Calculated properties

When Nb₃TiGe₂Sn₂ (P3m1, trigonal) is calculated with HSE06, the cell volume V (Z = 1) is 154.8 Å³.
We ran PBEsol on Ti₂Ni₂Si (Immm, orthorhombic) and found that its volume of the conventional unit cell is 132.2 Å³ and its number of formula units Z is 2.
When PbCd₂SSe₂ (P3̄m1, trigonal) is calculated with WC, the unit cell volume (Z = 1) is 141.9 Å³.
When smithsonite (ZnCO₃) is calculated with PBEsol, the unit cell volume (hexagonal axes, Z = 6) is 280.5 Å³.
We ran r²SCAN on PdBeSi₃ (P3m1, trigonal) and found that its cell volume is 85.35 Å³ and its number of atoms in the cell is 5.
We ran SCAN+rVV10 on Pb₂SBr₂ (R3̄m, rhombohedral) and found that its volume of the conventional unit cell (hexagonal axes, Z = 3) is 466.7 Å³.
When Y₆AlGaSe₄ (C2/m, monoclinic) is calculated with PET-OMAD-S (machine-learned potential), the cell volume V is 574.8 Å³ and the number of formula units Z is 2.
We ran r²SCAN on CoCrF6 (R-3) and found that its unit cell volume (hexagonal axes, Z = 3) is 275.1 Å³.